First-principles data

Ba3Au3InO6 [R-3m]; DFT-r2SCAN; volume 21.2 Å³/atom
trigonal NaLuTe2 [P-3m1]; r2SCAN+rVV10; me* in the ab plane 0.42 m_0; effective electron mass in the c direction 5.1 m_0